Task: estimate the DFT (r2SCAN) result for Ca2Pt3Al4Ge (#115).
Answer: absorption of a small sphere in water (400 to 700 nm) 24 μm²/μm³ and absorption of a small sphere in water (700 to 1350 nm) 4.6 μm²/μm³

Task: estimate the vdW-DF3-opt2 result for Ti2Nb3Se6 (P63/mcm).
Answer: volume 18.5 Å³ per atom

Q: What does r²SCAN+rVV10 give for CoGe2(111) with a ZrSi(010) overlayer?
A: The work of separation is 2.82 J/m², the shortest distance across is 2.33 Å and the contact potential is -0.12 eV.

Q: What does DFT (r2SCAN) give for ZnRu2O6 (#136)?
A: The quadrupole coupling size (Ru) is 31.3 MHz and the highest NQR line (Ru) is 8.32 MHz.

Task: estimate the r²SCAN+rVV10 result for AuSn4Te2Se (#10).
Answer: nearest neighbours (Au–Sn) 2.83 Å, nearest neighbours (Sn–Se) 2.94 Å and nearest neighbours (Sn–Te) 3.09 Å

Q: What does DFT (r2SCAN) give for CaMgTe2 (#63)?
A: The lowest optical phonon at the zone centre (negative if imaginary) is -64.96 cm⁻¹.

Q: What does DFT (r2SCAN) give for Sc3CrC3 (#63)?
A: The bulk modulus is 150 GPa.

Q: What does r²SCAN+rVV10 give for Rb2IBr8 (#2)?
A: The mean electron mass is 8.30 electron masses.

Task: estimate the r²SCAN+rVV10 result for P-3m1 MgAl2C2(0001) on R-3m LiCoO2(0001).
Answer: work of separation 0.64 J/m², shortest distance across 2.36 Å and interface dipole 1.32 eV

Q: What does r²SCAN+rVV10 give for TiS2 (#194)?
A: The exfoliation energy is 13.3 meV/Å², the exfoliation energy is 45 meV/atom, the exfoliation energy from a better stacking is 19.5 meV/Å² and the layer ionisation energy is 6.08 eV.

Task: estimate the r²SCAN with HSE06 band edges result for an oxygen vacancy in ScNbO4 (#30) (on the 4c site with fractional coordinates (0.19, 0.21, 0.29)) (remark: further charges may be stable).
Answer: zero phonon line (hole capture at charge +1) 3.45 eV, relaxation energy (hole capture at charge +1) 0.99 eV, mean phonon energy (hole capture at charge +1) 66 meV, lower bound on the Huang Rhys factor (hole capture at charge +1) 15.0, classical barrier to nonradiative capture (hole capture at charge +1) 1.52 eV and emission peak if radiative (hole capture at charge +1) 2.46 eV

Task: estimate the r²SCAN+rVV10 result for Th2TeS (#194).
Answer: net moment 0.00 μB per atom

Task: estimate the DFT (r2SCAN) result for HfTi5N5 (C2/m).
Answer: elastic constant (C46) -3.1 GPa

Q: What does hybrid DFT (HSE06) give for hole-type charge carriers in tetragonal SmVO4 (#141)?
A: The Seebeck coefficient at 900 K (doping 1e+18 per cm³) is 885 μV/K, the Seebeck coefficient at 900 K (doping 1e+19 per cm³) is 686 μV/K, the Seebeck coefficient at 900 K (doping 1e+20 per cm³) is 488 μV/K and the Seebeck coefficient at 900 K (doping 1e+21 per cm³) is 290 μV/K.

Task: estimate the r²SCAN with HSE06 band edges result for a magnesium atom occupying an indium lattice site in orthorhombic perovskite PrInO3.
Answer: emission width at 300 K (electron capture at charge 0) 0.58 eV

Q: What does DFT (r2SCAN) give for Nb4Au (#69)?
A: The states at Fermi level with spin-orbit coupling is 0.88 per eV per atom.

Task: estimate the DFT (r2SCAN) result for LiBa2NpO6 (#12).
Answer: quadrupole coupling size (Ba) 5.50 MHz, highest NQR line (Ba) 2.99 MHz, field gradient Vzz (Np) -1.53 ×10²¹ V/m² and field gradient's asymmetry (Np) 0.81

Task: estimate the r²SCAN+rVV10 result for Sc2CBr2 (#164).
Answer: field gradient Vzz (Sc) 0.30 ×10²¹ V/m², field gradient's asymmetry (Sc) 0.00, quadrupole coupling size (Sc) 1.62 MHz, highest NQR line (Sc) 0.347 MHz, field gradient Vzz (C) 0.062 ×10²¹ V/m² and field gradient's asymmetry (C) 0.00

Task: estimate the PET-OMat-S (machine-learned potential) result for LaNiRuIn2 (#129).
Answer: lowest optical phonon at the zone centre (negative if imaginary) -32.95 cm⁻¹

Task: estimate the DFT (r2SCAN) result for Au5Zn (Cmmm).
Answer: reflectance (450 nm) 46 %, reflectance (550 nm) 71 %, reflectance (633 nm) 83 % and reflectance (650 nm) 84 %

Task: estimate the hybrid DFT (HSE06) result for an aluminum atom occupying a titanium lattice site in Pb4ZrTi3O12 (#107) (Wyckoff position 4b at (0, 0.5, 0.27)) (remark: further charges may be stable).
Answer: transition level above valence band (+1/-1) 0.20 eV and transition level below conduction band (+1/-1) 3.13 eV

Q: What does hybrid DFT (HSE06) give for an iridium atom occupying an aluminum site in a-Hf12.5Al25O62.5 (remark: this method missed its lab check; a learned potential made the glass)?
A: The standard deviation over sites of the vertical level above valence band (charge -1 to -2) is 0.48 eV and the standard deviation over sites of the vertical level above valence band (charge -2 to -1) is 0.29 eV.

Task: estimate the r²SCAN+rVV10 result for KCl(110) with a BaF2(110) overlayer, coincidence cell 2.
Answer: work of separation 0.569 J/m², shortest distance across 2.71 Å and interface dipole -0.909 eV

Q: What does DFT (r2SCAN) give for Sr2Ru2CP2 (#12)?
A: The elastic constant (C11) is 208 GPa, the elastic constant (C12) is 55.3 GPa, the elastic constant (C13) is 46.7 GPa, the elastic constant (C22) is 164 GPa, the elastic constant (C23) is 61.5 GPa and the elastic constant (C33) is 125 GPa.

Task: estimate the PBEsol+DMFT result for the (10-10) surface of Ti6MnP2 (P-62m) (5.9 Å film).
Answer: largest lasting moment of a d shell in the paramagnet 0.525 μB, largest instantaneous moment of a d shell 1.931 μB and mass enhancement of the quasiparticles 1.310

Task: estimate the hybrid DFT (HSE06) result for CsIrSe2 (R-3m) (on the lattice of CsIrS2).
Answer: calculated band gap 2.01 eV

Task: estimate the r²SCAN with HSE06 band edges result for a fluorine atom occupying a selenium lattice site in CuMg2GaSe4 (#121).
Answer: unpaired electrons (charge +1) 0.00, unpaired electrons (charge 0) 1 and unpaired electrons (charge -1) 0.00

Task: estimate the r²SCAN+U result for BaMnTeO6 (#149) (T = 600 K).
Answer: median speed (heat carriers along the best direction) 2.0 km/s and median lifetime (heat carriers along the best direction) 4.5 ps

Q: What does r²SCAN with HSE06's shift give for amorphous Ge29Sb7Te64 (remark: a learned potential made the glass)?
A: The refractive index at 1550 nm is 4.524.

Task: estimate the DFT-PBEsol result for V6FeIr (Pm-3).
Answer: bulk modulus 247 GPa

Task: estimate the r²SCAN+rVV10 result for CaYbAt4 (#10).
Answer: volume 42.6 Å³ per atom

Q: What does DFT (r2SCAN) give for apatite-type Sr10(PO4)6S?
A: The r2SCAN gap without the coupling is 3.89 eV.